First-principles data

formula & symmetry & system & method & result \\
\hline
In2Te2S & Imm2 & at 300 K & r2SCAN+rVV10 & 3rd-order/2nd-order force ratio in percent for thermal displacements with classical statistics 20; four-phonon scattering as a percentage of all scattering of heat-carrying phonons 22; wave-like tunneling share of κ$_L$ in percent 1 \\
cubic spinel CdCr$_2$O$_4$ & - & at 600 K & r2SCAN+U & 3rd-order/2nd-order force ratio in percent for thermal displacements with classical statistics 20; four-phonon scattering as a percentage of all scattering of heat-carrying phonons 7; wave-like tunneling share of κ$_L$ in percent 7 \\
Ag1 Al1 Cr4 Se8 & F$\bar{4}$3m & at 600 K & DFT (r2SCAN) & 3rd-order/2nd-order force ratio in percent for thermal displacements with classical statistics 24; four-phonon scattering as a percentage of all scattering of heat-carrying phonons 13; wave-like tunneling share of κ$_L$ in percent 8 \\
Gd1 O2 & C2/m & at 600 K & DFT (r2SCAN) & 3rd-order/2nd-order force ratio in percent for thermal displacements with classical statistics 25; four-phonon scattering as a percentage of all scattering of heat-carrying phonons 10; wave-like tunneling share of κ$_L$ in percent 6 \\
Bi4 I2 Ru1 & I4/m & at 300 K & r2SCAN+rVV10 & 3rd-order/2nd-order force ratio in percent for thermal displacements with classical statistics 19; four-phonon scattering as a percentage of all scattering of heat-carrying phonons 15; wave-like tunneling share of κ$_L$ in percent 8 \\
La2 Mg1 S5 Zn1 & Cmc2$_1$ & at 300 K & DFT (r2SCAN) & 3rd-order/2nd-order force ratio in percent for thermal displacements with classical statistics 18; four-phonon scattering as a percentage of all scattering of heat-carrying phonons 5; wave-like tunneling share of κ$_L$ in percent 11 \\
F6 Li2 Si1 & P321 & at 300 K & DFT (r2SCAN) & 3rd-order/2nd-order force ratio in percent for thermal displacements with classical statistics 15; four-phonon scattering as a percentage of all scattering of heat-carrying phonons 16; wave-like tunneling share of κ$_L$ in percent 21 \\
Ca2 Se6 Tl3 U1 & C2/m & at 300 K & r2SCAN+rVV10 & 3rd-order/2nd-order force ratio in percent for thermal displacements with classical statistics 20; four-phonon scattering as a percentage of all scattering of heat-carrying phonons 15; wave-like tunneling share of κ$_L$ in percent 11 \\
Ti3Pt4Sb4 & I-42m & at 600 K & DFT (r2SCAN) & 3rd-order/2nd-order force ratio in percent for thermal displacements with classical statistics 21; four-phonon scattering as a percentage of all scattering of heat-carrying phonons 7; wave-like tunneling share of κ$_L$ in percent 2 \\
MgCd4S5 & I-4 & at 300 K & r2SCAN+rVV10 & 3rd-order/2nd-order force ratio in percent for thermal displacements with classical statistics 23; four-phonon scattering as a percentage of all scattering of heat-carrying phonons 22; wave-like tunneling share of κ$_L$ in percent 1 \\
Fe1 Mg1 O10 Ti4 & Amm2 & at 300 K & r2SCAN+U & 3rd-order/2nd-order force ratio in percent for thermal displacements with classical statistics 14; four-phonon scattering as a percentage of all scattering of heat-carrying phonons 7; wave-like tunneling share of κ$_L$ in percent 10 \\
monoclinic Lu$_2$O$_3$ & C2/m & at 600 K & DFT (r2SCAN) & 3rd-order/2nd-order force ratio in percent for thermal displacements with classical statistics 21; four-phonon scattering as a percentage of all scattering of heat-carrying phonons 17; wave-like tunneling share of κ$_L$ in percent 24 \\
B36 C1 Mg3 Si9 & R3m & at 300 K & DFT (r2SCAN) & 3rd-order/2nd-order force ratio in percent for thermal displacements with classical statistics 13 \\
Cu1 Sc1 Se3 Sr1 & Cmcm & at 300 K & DFT (r2SCAN) & 3rd-order/2nd-order force ratio in percent for thermal displacements with classical statistics 22; four-phonon scattering as a percentage of all scattering of heat-carrying phonons 12; wave-like tunneling share of κ$_L$ in percent 9 \\
Ba2PtZrO6 & Fm-3m & at 600 K & DFT (r2SCAN) & 3rd-order/2nd-order force ratio in percent for thermal displacements with classical statistics 20; four-phonon scattering as a percentage of all scattering of heat-carrying phonons 10; wave-like tunneling share of κ$_L$ in percent 10 \\
Ba3 Se7 Th1 & Imm2 & at 300 K & r2SCAN+rVV10 & 3rd-order/2nd-order force ratio in percent for thermal displacements with classical statistics 21; four-phonon scattering as a percentage of all scattering of heat-carrying phonons 7; wave-like tunneling share of κ$_L$ in percent 8 \\
Ba1 O6 Pt1 Ru1 & P312 & at 300 K & DFT (r2SCAN) & 3rd-order/2nd-order force ratio in percent for thermal displacements with classical statistics 16; four-phonon scattering as a percentage of all scattering of heat-carrying phonons 8; wave-like tunneling share of κ$_L$ in percent 4 \\
O7 Si2 V2 & P$\bar{1}$ & at 600 K & r2SCAN+U & 3rd-order/2nd-order force ratio in percent for thermal displacements with classical statistics 18; four-phonon scattering as a percentage of all scattering of heat-carrying phonons 21; wave-like tunneling share of κ$_L$ in percent 19 \\
As1 O4 Yb1 & I4$_1$/amd & at 300 K & DFT (r2SCAN) & 3rd-order/2nd-order force ratio in percent for thermal displacements with classical statistics 14; four-phonon scattering as a percentage of all scattering of heat-carrying phonons 6; wave-like tunneling share of κ$_L$ in percent 4 \\
tetragonal spinel CuCr$_2$O$_4$ & - & at 600 K & r2SCAN+U & 3rd-order/2nd-order force ratio in percent for thermal displacements with classical statistics 21; four-phonon scattering as a percentage of all scattering of heat-carrying phonons 16; wave-like tunneling share of κ$_L$ in percent 19 \\
MnGa2O4 & I-4 & at 300 K & r2SCAN+U & 3rd-order/2nd-order force ratio in percent for thermal displacements with classical statistics 18; four-phonon scattering as a percentage of all scattering of heat-carrying phonons 8; wave-like tunneling share of κ$_L$ in percent 1 \\
βII-Li$_2$FeSiO$_4$ & - & at 300 K & r2SCAN+U & 3rd-order/2nd-order force ratio in percent for thermal displacements with classical statistics 16; four-phonon scattering as a percentage of all scattering of heat-carrying phonons 6; wave-like tunneling share of κ$_L$ in percent 3 \\
aluminogermanate sodalite Na$_4$Al$_3$Ge$_3$O$_{12}$Br & - & at 300 K & DFT (r2SCAN) & 3rd-order/2nd-order force ratio in percent for thermal displacements with classical statistics 16; four-phonon scattering as a percentage of all scattering of heat-carrying phonons 13; wave-like tunneling share of κ$_L$ in percent 12 \\
Y3CuSnS7 & P63 & at 600 K & DFT (r2SCAN) & 3rd-order/2nd-order force ratio in percent for thermal displacements with classical statistics 25; four-phonon scattering as a percentage of all scattering of heat-carrying phonons 15; wave-like tunneling share of κ$_L$ in percent 37 \\